Simulation summary

cubic PbPd7 [Fm-3m], at 4 GPa by DFT-HSE06 -> density of states within about 0.2 eV of the Fermi energy 0.761 states/eV per atom